Ti5FeSb2 [I4/mcm]; r2SCAN; mean spins with what they induce (Fe): 2.43 μB